Calculated properties

Ga3O4 (space group Pnnm) by r2SCAN meta-GGA -> formation enthalpy -2.0 eV per atom
Au4Pd6LaSr (space group Immm) by r2SCAN+SOC -> formation enthalpy -0.6 eV per atom
ScCsTe2 (space group R-3m) by HSE06 hybrid DFT -> formation enthalpy -1.4 eV per atom
Al3LaSi2 (space group P6/mmm) by r2SCAN meta-GGA -> formation enthalpy -0.3 eV per atom